Computed values

With HSE06+SOC, we obtain for Ir₄Si₅ (P2₁/m) an undoped electrical conductivity over relaxation time at room temperature of 280 ×10¹⁸ per Ω m s, an undoped electrical conductivity over relaxation time at 600 K of 280 ×10¹⁸ per Ω m s and an undoped electrical conductivity over relaxation time at 900 K of 280 ×10¹⁸ per Ω m s. Calculations on α-O₃W (P4/nmm) with HSE06+SOC yield an undoped electrical conductivity over relaxation time at 900 K of 0.00059 ×10¹⁸ per Ω m s.